DFT results

crystal, symmetry, functional, electron effective mass [m₀], experiment
MnZnCl6, P-31m, r2SCAN+U+rVV10, 17.00, -
AlSb, P42/mnm, r²SCAN, 0.23, AlSb (F-43m): electron mass = 0.39 m_e (300 K)
Cs2HgSiF6, Fm-3m, r²SCAN, 1.20, -
Sr2SeI2, P-3m1, MVS, 0.56, -